DFT results

Within r²SCAN, Al8RhSc2 (space group P4/mmm) is found to have an elastic constant (C11) of 209 GPa, an elastic constant (C12) of 38.1 GPa, an elastic constant (C13) of 57.9 GPa, an elastic constant (C33) of 198 GPa, an elastic constant (C44) of 80.2 GPa and an elastic constant (C66) of 62.9 GPa.
Within r²SCAN, Ga2CS (space group I-42d) is found to have an elastic constant C13 of 84.19 GPa, an elastic constant C33 of 180.2 GPa, an elastic constant C44 of 94.73 GPa, a transverse speed of sound in a polycrystal of 3.835 km/s and an elastic Debye temperature of 504.7 K.